First-principles data

compound  space group  system  method  remark  result
Ca<sub>4</sub>GeP<sub>4</sub>  P4<sub>2</sub>/nmc  conduction electrons  r2SCAN with spin–orbit coupling  The undoped crystal's own electrons and holes change the coefficient by 10 μV/K or more up to 10¹⁸ per cm³ at 600 K and up to 10¹⁹ at 900 K, and the second set's often at heavier doping and lower temperature too. Those values hang on the gap, and on giving electrons and holes the same relaxation time. r2SCAN usually makes a gap too narrow. HSE06 gives these bands a gap of 0.79 eV  Seebeck coefficient S at T = 900 K and doping concentration 1e+18 cm⁻³ -116 μV/K; Seebeck coefficient S at T = 900 K and doping concentration 1e+19 cm⁻³ -202 μV/K; Seebeck coefficient S at T = 900 K and doping concentration 1e+20 cm⁻³ -172 μV/K
monoclinic hafnium oxide  P2<sub>1</sub>/c  Si-Al pair (Si<sub>Hf</sub>–Al<sub>Hf</sub>)  PBE0  some electrons of Al_Hf–Si_Hf(-3) may be the host's own  E(−1/−3) - E<sub>VBM</sub> 5.64 eV
Pt<sub>8</sub>Ir<sub>4</sub>AlTaTi<sub>2</sub>  Fmm2  same cell size and shape as Ti<sub>2</sub>TaAlIr<sub>4</sub>Co<sub>8</sub>  r²SCAN  -  D(E) averaged from about 0.4 eV below to about 0.4 eV above E<sub>F</sub> 0.373 states/eV per atom
V<sub>2</sub>Sc<sub>2</sub>O<sub>7</sub>  C2/m  opposite spins on successive (110) layers  HSE06  -  calculated direct band gap 2.527 eV; maximum local spin moment 0.898 μ_B
RbNpTaO6  Imma  -  HSE06  -  calculated electronic band gap 3.4 eV
DyCs<sub>3</sub>F<sub>6</sub>  C2/m  -  r²SCAN  4f levels left out  E<sub>hull</sub> 0.0 meV/atom; mass density 4.72 g/cm3
BiCaSbO<sub>6</sub>  P-31c  -  r²SCAN  -  √⟨u²⟩ per Cartesian component for Ca at 0 K 0.049 Å; √⟨u²⟩ per Cartesian component for Bi at 0 K 0.028 Å; √⟨u²⟩ per Cartesian component for Sb at 0 K 0.031 Å; √⟨u²⟩ per Cartesian component for O at 0 K 0.056 Å
RbClO<sub>2</sub>  Cmcm  -  r²SCAN  -  m<sub>e</sub>* 1.30 mₑ
L12 Ir<sub>3</sub>Ti  Pm-3m  at 600 kelvin  r²SCAN  -  third-order anharmonic force in classically sampled thermal configurations as a percent of the harmonic force 19; four-phonon scattering as a percentage of all scattering of heat-carrying phonons 10; coherence contribution to lattice thermal conductivity in percent 2
Zn2Ga2O5  R3m  electrons  r2SCAN with spin–orbit coupling  -  Seebeck coefficient S at T = 600 K and doping concentration 1e+18 cm⁻³ -399 μV/K; Seebeck coefficient S at T = 600 K and doping concentration 1e+19 cm⁻³ -209 μV/K; Seebeck coefficient S at T = 600 K and doping concentration 1e+20 cm⁻³ -69 μV/K
V<sub>2</sub>TiHfN<sub>4</sub>  Pmm2  +0.8% uniaxial strain parallel to [001]  TPSS  -  calculated electronic band gap 0.0 eV
Fr3Cu3As2  R-3m  -  r2SCAN+rVV10  -  conduction-band effective mass parallel to the ab plane 0.48 mₑ; electron m* (∥ c) 0.40 mₑ
RhRu  P-3m1  -  r²SCAN  -  ruthenium 4d density of states at the Fermi energy per eV per ruthenium atom 0.83; rhodium 4d density of states at the Fermi energy per eV per rhodium atom 1.12
Ru<sub>3</sub>B  Cmcm  -  r²SCAN  -  volume 12 Å^3/atom
AlPtPdY  P-3m1  -  r²SCAN  -  bare intraband plasma frequency ħω_p 4.80 eV; lowest bare plasma energy over all polarisations 3.65 eV; lowest plasmon energy ħω_pl 13.22 eV; plasmonic quality factor −ε<sub>1</sub>/ε<sub>2</sub> at 633 nm 0.65; solar absorptance α<sub>s</sub> (opaque) 37 %; T<sub>vis</sub> of a 10 nm film 45 %
CuAu-I ordered GaInAs<sub>2</sub>  P-4m2  vacancy-Sn pair (V<sub>As</sub>–Sn<sub>In</sub>), chemically ordered alloy  HSE06  -  metastable E(+1/0) - E<sub>VBM</sub> 0.39 eV; metastable E<sub>CBM</sub> - E(+1/0) 0.23 eV